According to GGA-PBEsol, ZnHg$_4$S$_4$Te (space group No. 82) has a volume of the conventional unit cell of 509.2 Å³ and a number of atoms in the cell of 20.
According to r2SCAN meta-GGA, ZnGe$_2$ (space group No. 63) has a cell volume V of 253.9 Å³, a number of atoms in the cell of 12 and a volume per atom of 21.16 Å³.
At the PET-MAD-S 1.6 (machine-learned potential) level, Sr$_2$RuS$_4$ (space group No. 139) shows a unit cell volume of 320.5 Å³ and a number of atoms in the cell of 14.
According to GGA-PBEsol, KCo$_2$As$_2$ (space group No. 139) has a volume of the unit cell (Z = 2) of 186.0 Å³ and a volume per atom of 18.60 Å³.
According to r2SCAN+rVV10, Ba$_2$SbCl (space group No. 62) has a unit cell volume of 609.9 Å³, a number of formula units Z of 4 and a volume per atom of 38.12 Å³.
At the r2SCAN meta-GGA level, Ca$_2$Mg$_2$PAsI$_2$ (space group No. 10) shows a unit cell volume of 225.1 Å³ and a number of atoms in the cell of 8.
At the DFT-LDA level, Pb$_2$TiSnO$_6$ (space group No. 123) shows a unit-cell volume of 124.6 Å³, a number of formula units Z of 1 and a volume per atom of 12.46 Å³.
According to GGA-PBEsol, Ni5GeAs (space group P4/mmm) has a cell volume (Z = 1) of 82.63 Å³.